Simulation summary

| Formula | Space group | Theory | Remark | Result |
|---|---|---|---|---|
| AgPd$_2$F$_6$ | #136 | r2SCAN meta-GGA | - | total magnetization per formula unit 0.00 μB |
| CaMg$_5$Ta$_2$O$_2$N$_6$ | #1 | r2SCAN meta-GGA | - | M$_{tot}$ 0.00 μB per formula unit |
| Co$_2$Ni$_2$Cu$_3$ | #44 | optB88-vdW | another spin order may be lower | total magnetization per formula unit 4.04 μB |
| RbCu2NiCl8 | P-3 | r²SCAN+U+rVV10 | - | net moment 1.00 μB/formula unit |
| Bi$_5$Cu$_4$S$_{10}$ | #12 | DFT (PBE) | - | M$_{tot}$ 0.00 μB per formula unit |
| SrHf(BO$_3$)$_2$ | #167 | r²SCAN+rVV10 | - | total magnetization per formula unit 0.00 μB |
| Co$_2$Cu$_2$Ni | #1 | HSE06 hybrid DFT | another spin order may be lower | net moment 4.44 μB/formula unit |
| LaBiPdS$_5$ | #14 | r²SCAN+rVV10 | - | total spin moment 0.00 μB per formula unit |